We ran r2SCAN with HSE06 band edges on an oxygen interstitial in triclinic FO17Pr5Se3Si2 (space group P-1) (remark: further charges may be stable; 4f levels left out) and found that its (0/2−) level relative to the valence band maximum is 3.05 eV and its (0/2−) level's depth below the conduction band minimum is 2.53 eV. When a fluorine dopant on an oxygen site in m-lanthanum vanadate (Wyckoff position 4e at (0.39, 0.22, 0.12)) is calculated with r2SCAN with HSE06 band edges (remark: further charges may be stable), the (1+/0) level relative to the valence band maximum is 3.59 eV and the (1+/0) level's depth below the conduction band minimum is 1.56 eV. We ran r2SCAN+rVV10 with HSE06 band edges on an aluminum dopant on a magnesium site in rhombohedral CdMgSe2 (space group R3m) and found that its (1+/0) level relative to the valence band maximum is 2.27 eV and its (1+/0) level's depth below the conduction band minimum is 0.04 eV. We ran hybrid DFT (HSE06) on a sulfur–copper defect pair (S_O–Cu_Zn) in wurtzite zinc(II) oxide (remark: Cu_Zn–S_O(+4) may not be converged; Cu_Zn–S_O can rearrange into a lower defect) and found that its (4+/2+) level relative to the valence band maximum is 0.22 eV and its (4+/2+) level's depth below the conduction band minimum is 2.31 eV. We ran hybrid DFT (HSE06) on Br vacancy in Cs3Bi2Br9 (space group P-3m1) (site 6i at 0.16 0.84 0.66) and found that its (1+/0) level relative to the valence band maximum is 1.96 eV, its (1+/0) level's depth below the conduction band minimum is 1.17 eV, its (0/1−) level relative to the valence band maximum is 2.87 eV and its (0/1−) level's depth below the conduction band minimum is 0.26 eV. When a vacancy–boron defect pair (V_Mg–B_Mg) in rock-salt magnesia is calculated with hybrid DFT (HSE06) (remark: at or just beyond a band edge in HSE06), the (1−/3−) level relative to the valence band maximum is 6.82 eV and the (1−/3−) level's depth below the conduction band minimum is -0.28 eV. We ran DD-RSH-CAM on Se vacancy in chalcopyrite AgGaSe2 (space group I-42d) and found that its (2+/0) level relative to the valence band maximum is 0.92 eV, its (2+/0) level's depth below the conduction band minimum is 0.94 eV, its (0/1−) level relative to the valence band maximum is 1.70 eV and its (0/1−) level's depth below the conduction band minimum is 0.16 eV. When Al on Si's site in moganite (SiO2) (space group C2/c) (site 8f at 0.17 0.25 0.15) is calculated with r2SCAN with HSE06 band edges (remark: further charges may be stable), the (0/1−) level relative to the valence band maximum is 2.55 eV and the (0/1−) level's depth below the conduction band minimum is 5.23 eV. We ran r2SCAN+rVV10 with HSE06 band edges on antisite indium on the silver sublattice in monoclinic AgInSeTe (space group Cc) (remark: further charges may be stable) and found that its (2+/1+) level relative to the valence band maximum is 0.88 eV, its (2+/1+) level's depth below the conduction band minimum is 0.04 eV, its (1+/0) level relative to the valence band maximum is 0.89 eV and its (1+/0) level's depth below the conduction band minimum is 0.04 eV. We ran r2SCAN with HSE06 band edges on O vacancy in InGa3O6 (space group Cm) (site 2a at 0.31 0 0.41) (remark: further charges may be stable; The perfect crystal gains by a distortion that a defect or a carrier set off in another calculation, so it is probably unstable at 0 K, and these numbers are for the undistorted form) and found that its (2+/0) level relative to the valence band maximum is 2.99 eV and its (2+/0) level's depth below the conduction band minimum is 0.36 eV. When a barium interstitial in orthorhombic BaCaO2 (space group Pnma) is calculated with DD-RSH-CAM (remark: further charges may be stable), the (1+/0) level relative to the valence band maximum is 5.01 eV and the (1+/0) level's depth below the conduction band minimum is 0.65 eV. When Hg vacancy in AgCuHgSiS4 (space group I-4) is calculated with r2SCAN with HSE06 band edges (remark: further charges may be stable), the (2+/1−) level relative to the valence band maximum is 0.08 eV, the (2+/1−) level's depth below the conduction band minimum is 1.39 eV, the (1−/2−) level relative to the valence band maximum is 0.34 eV and the (1−/2−) level's depth below the conduction band minimum is 1.12 eV. When a cadmium–carbon defect pair (Cd_Ga–C_N) in wurtzite gallium(III) nitride (space group P6_3mc) is calculated with hybrid DFT (HSE06) (remark: C_N–Cd_Ga(+4) may not be converged), the (4+/2+) level relative to the valence band maximum is 0.84 eV and the (4+/2+) level's depth below the conduction band minimum is 2.36 eV. We ran DD-RSH-CAM on O vacancy in C16H15NO3S2 (space group P-1) (site 2i at 0.31 0.59 0.28) and found that its (0/1−) level relative to the valence band maximum is 4.19 eV, its (0/1−) level's depth below the conduction band minimum is 0.65 eV, its (1−/2−) level relative to the valence band maximum is 4.39 eV and its (1−/2−) level's depth below the conduction band minimum is 0.45 eV. When a selenium interstitial in monoclinic CuLaSe2 (space group P2_1/c) is calculated with r2SCAN with HSE06 band edges (remark: further charges may be stable), the (0/2−) level relative to the valence band maximum is 1.44 eV and the (0/2−) level's depth below the conduction band minimum is 0.28 eV. We ran DFT (r2SCAN) on an aluminum dopant on a silicon site in a-La2Si2O7 (site average) (remark: the same calculation in HSE06 failed its lab check; a learned potential made the glass) and found that its (0/1−) level relative to the valence band maximum is 0.59 eV.